First-principles data

## intermetallic LaMgNi2Ga2 (space group P-3m1, #164)
DFT-r2SCAN results
shear modulus: 40.4 GPa
Young's modulus (Y): 105 GPa
Poisson's ratio ν: 0.30
mass density: 6.46 g/cm³
bulk modulus under hydrostatic loading: 88.4 GPa
elastic anisotropy (universal index): 1.8

## silicon monotelluride (space group Cmc21, #36), (010) biaxial strain, ε = -2%
PET-OMAD-S+D3(BJ) (machine-learned potential) results
remark: doubtful: it relaxed to a cell whose proportions differ from the given one's by over 8%
lowest optical phonon frequency at Γ (imaginary shown as negative): -26.45 cm⁻¹

## Li2MgZnAs2 (lithium magnesium zinc arsenide) (space group P-4m2, #115)
rev-vdW-DF2 results
calculated min. direct gap: 0.928 eV

## intermetallic YNiAl2 (space group Cmcm, #63)
DFT-r2SCAN results
average QTAIM atomic volume of Y: 16.1 Å³
average QTAIM atomic volume of Ni: 27.1 Å³
average QTAIM atomic volume of Al: 13.8 Å³

## intermetallic La2Pd3ZnAl4 (space group P-4m2, #115)
DFT-r2SCAN results
ω_p: 4.11 eV
rms Fermi velocity ⟨v_F²⟩^(1/2): 4.07 ×10⁵ m/s
ρ_0 × λ: 13.1 ×10⁻¹⁶ Ω m²
plasma frequency along the direction where it is lowest: 3.16 eV
max. plasma freq.: 4.51 eV
ρλ along the most favorable axis: 10.8 ×10⁻¹⁶ Ω m²

## Ba3V2Se8 (space group R-3m), (10-11) surface, ending in half a plane of Ba over BaSe
r2SCAN+rVV10 results
Ba surface-atom displacement along the outward normal, referenced to the slab center: -0.96 Å

## Pd3LiAg2O6 (palladium lithium silver oxide) (space group P2/m, #10)
DFT-r2SCAN results
E_form: -0.6 eV per atom

## intermetallic Pd7In (space group I4/mmm, #139), +1% uniaxial deformation along [100]
DFT-HSE06 results
remark: without LO-TO splitting
highest Γ-point phonon frequency: 207 cm⁻¹

## Ge3 S4 Sc8 Se1 (space group R-3m, #166)
DFT-r2SCAN results
remark: metallic, and in good metals electrons carry most of the heat
Pugh's ratio B/G: 1.47
longitudinal wave velocity: 6.35 km s⁻¹
speed of sound (transverse waves): 3.80 km s⁻¹
v_m: 4.20 km s⁻¹
Debye temp.: 466 K
minimum phonon thermal conductivity: 1.1 W/m·K

## NbTeSe (space group P3m1)
r2SCAN+rVV10 results
worst-axis ρ_0λ: 33.0 ×10⁻¹⁶ Ω m²

## D019 MoCo3
DFT-r2SCAN results
interband contribution to ε_2 at 3 eV: 29
interband contribution to ε_2 at 5 eV: 8.7

## Na2PbHgCl6 (space group R3)
r2SCAN+rVV10 results
hull distance: 44 meV/atom
energy of cohesion: 2.91 eV per atom
mass density: 4.21 g/cm³
formation energy with SOC: -1.472 eV per atom